Calculated properties

cubic ZrSiO4 (zirconium silicate) (F-43m) | PW91 | unit-cell volume (24 atoms) 568.2 Å³